SrCa2CuN (space group P4/mmm) / LAK / volume of the conventional unit cell (Z = 1) 125.2 Å³
chromium titanium selenide (Cr$_4$TiSe$_8$) (space group P-3m1) / GGA-PBEsol / volume of the conventional unit cell 245.3 Å³ / number of formula units Z 1
calcium hafnium selenide (Ca$_6$HfSe$_8$) (space group Fm-3m) / LDA / volume of the conventional unit cell 1523 Å³ / number of formula units Z 4
KYF4 (space group R-3m) / r2SCAN+SOC / volume of the conventional unit cell (hexagonal axes, Z = 3) 284.7 Å³
titanium molybdenum nitride (TiMoN) (space group I-4m2) / GGA-PBEsol / volume of the conventional unit cell (Z = 4) 140.2 Å³
Rh$_5$Ge$_2$Bi (space group Pbam) / r2SCAN+rVV10 / volume of the conventional unit cell 248.0 Å³ / number of atoms in the cell 16 / volume per atom 15.50 Å³
magnesium carbide (MgC$_2$) (space group P4$_2$/mnm) / GGA-PBEsol / volume of the conventional unit cell 75.57 Å³ / number of atoms in the cell 6
Al2SeSH2 (space group P1) / rVV10 / volume of the conventional unit cell (Z = 2) 241.2 Å³ / volume per atom 20.10 Å³
intermetallic NbMoAl$_{10}$ (space group P312) / HSE / volume of the conventional unit cell 187.2 Å³ / number of atoms in the cell 12
ordered Sc$_{0.75}$In$_{0.25}$N (space group Pm-3m) / MS2 / volume of the conventional unit cell (8 atoms) 94.08 Å³
titanium nickel silicide (Ti$_2$NiSi) (space group I-4m2) / PET-OMat-S (machine-learned potential) / volume of the conventional unit cell 112.4 Å³ / number of formula units Z 2 / volume per atom 14.05 Å³
intermetallic MgWAg$_2$ (space group Pmma) / r²SCAN / volume of the conventional unit cell 821.8 Å³ / number of atoms in the cell 48
Mo$_2$SeTe$_3$ (space group P3m1) / rev-vdW-DF2 / volume of the conventional unit cell 144.3 Å³ / number of formula units Z 1
LaPr$_2$BiO$_4$I$_4$ (space group P4mm) / r²SCAN / volume of the conventional unit cell (Z = 1) 322.3 Å³
RbKMg$_6$Cd$_2$P$_6$ (space group Fmm2) / HSE / volume of the conventional unit cell (64 atoms) 1560 Å³
Ba2Mn2Sb2O (space group P63/mmc) / r2SCAN+rVV10 / volume of the conventional unit cell (14 atoms) 379.4 Å³
Al4P2AsSb (space group I-42m) / r2SCAN+rVV10 / volume of the conventional unit cell 367.4 Å³ / number of formula units Z 2
ErTaC2 (space group R-3m) / r²SCAN / volume of the conventional unit cell (hexagonal axes) 154.2 Å³ / number of formula units Z 3 / volume per atom 12.85 Å³
intermetallic UCo (space group Pm-3m) / r²SCAN / volume of the conventional unit cell 36.06 Å³ / number of atoms in the cell 2
CaCo3(P2O7)2 (space group P21/c) / r2SCAN+U / volume of the conventional unit cell (Z = 2) 495.9 Å³ / volume per atom 11.27 Å³
intermetallic MgGa (space group P-6m2) / r²SCAN / volume of the conventional unit cell (Z = 1) 38.44 Å³
rubidium magnesium mercury telluride (Rb$_4$Mg$_3$Hg$_3$Te$_8$) (space group I222) / r2SCAN+rVV10 / volume of the conventional unit cell 1285 Å³ / number of atoms in the cell 36 / volume per atom 35.69 Å³
AgAsS (space group Pnma) / r²SCAN / volume of the conventional unit cell (Z = 4) 281.0 Å³
intermetallic TiCu$_2$Ga (space group F-43m) / SevenNet-0 (machine-learned potential) / volume of the conventional unit cell (Z = 4) 222.9 Å³ / volume per atom 13.93 Å³